{"formula": "stannite-type CFTSe", "xc": "DFT (r2SCAN)", "phonon MFP at 50% of cumulative κL at 300 K from the Boltzmann transport equation with r2SCAN [nm]": 180.6, "four-phonon (4ph) share of scattering among the phonons responsible for heat transport at 300 K from the Peierls–Boltzmann equation in r2SCAN [%]": 15.7}
{"formula": "rhombohedral Li₂MgSbScSn", "sg": "R3m", "xc": "DFT (r2SCAN)", "phonon MFP at 50% of cumulative κL at 300 K from the Boltzmann transport equation with r2SCAN [nm]": 36.1, "four-phonon (4ph) share of scattering among the phonons responsible for heat transport at 300 K from the Peierls–Boltzmann equation in r2SCAN [%]": 13.3, "fraction of bulk lattice thermal conductivity retained at a grain size of 50 nm at 300 K (r2SCAN) [%]": 57}